Crystal  Symmetry  Functional  Result
PdPtI4  C2/c  optB86b-vdW  cell volume (Z = 4) 759.4 Å³
Na$_3$ZrV$_2$S$_6$  C2/m  r2SCAN meta-GGA  cell volume 453.4 Å³; number of atoms in the cell 24
AgCu$_2$AsTe$_4$  I$\bar{4}$2m  HSE06 hybrid DFT  cell volume (Z = 2) 451.2 Å³
GaAl$_3$PSb$_3$  R3m  DFT (PBEsol)  cell volume (hexagonal axes) 644.9 Å³; number of formula units Z 3
SbF$_3$ (antimony(III) fluoride)  Pnma  DFT (PBEsol)  cell volume 243.9 Å³; number of formula units Z 4
Sn$_2$SiGe$_7$C$_{10}$  C2  PET-OMat-S+D3(BJ) (machine-learned potential)  cell volume 500.7 Å³; number of formula units Z 2
LiNiHf$_2$F$_{11}$  C2/m  PBE+U  cell volume 406.5 Å³; number of formula units Z 2
CuHf3N4  Pm-3m  DFT-LDA  cell volume (Z = 1) 86.02 Å³
C$_4$H$_6$O$_4$  P2$_1$/c  r²SCAN+rVV10  cell volume (28 atoms) 225.4 Å³; volume per atom 8.050 Å³
KLiSe$_3$  Cmc2$_1$  r²SCAN+rVV10  cell volume (Z = 4) 507.0 Å³; volume per atom 25.35 Å³
Mg2ZnBeSe4  I-4  r²SCANh  cell volume 365.9 Å³; number of formula units Z 2
sphalerite-type cadmium selenide  -  PET-MAD-S 1.6 (machine-learned potential)  cell volume (Z = 4) 230.9 Å³; volume per atom 28.86 Å³
TmNi₂B₂C  No. 139  RPBE  cell volume (12 atoms) 131.3 Å³; volume per atom 10.94 Å³
GaAl$_2$B$_2$N$_5$  Imm2  MACE-MPA-0 (machine-learned potential)  cell volume 174.6 Å³; number of atoms in the cell 20
Pt$_2$B  Pnnm  HSE06 hybrid DFT  cell volume (Z = 2) 77.70 Å³
Ta$_2$Re$_3$Mn  P6$_3$/mmc  r2SCAN meta-GGA  cell volume (12 atoms) 188.9 Å³